| formula | symmetry | method | unit cell volume (3 atoms) [Å³] |
|---|---|---|---|
| ω-zirconium | P6/mmm | r²SCAN | 69.39 |